First-principles data

DFT-r2SCAN predicts that the (103) surface of CeCo2Ge2 (I4/mmm) (ending in Co over Ge) has a scalar surface stress ½ Tr f (positive if tensile) of 0.8 N/m. DFT-r2SCAN predicts that a Fe1 Mn1 Sc1(0 1 1) slab (#74) (terminated by a half layer of Fe over Sc) has a scalar surface stress ½ Tr f (positive if tensile) of 0.8 N/m. DFT-r2SCAN predicts that a Ca2 Mg1 Pt2(0 0 1) slab (#71) (terminated by Ca over MgPt2) has a scalar surface stress ½ Tr f (positive if tensile) of 1.4 N/m. DFT-r2SCAN predicts that a P2 Rh3(0 0 1) slab (#115) (terminated by Rh over P) has a scalar surface stress ½ Tr f (positive if tensile) of 5.7 N/m.